r²SCAN+rVV10 predicts that orthorhombic Ba1 La1 Pd1 S3 [#63] has a ΔH_f of -1.88 eV atom⁻¹.
r²SCAN+rVV10 gives monoclinic Au1 Br2 Cl3 Rb6 [#12] a ΔH_f of -1.82 eV atom⁻¹.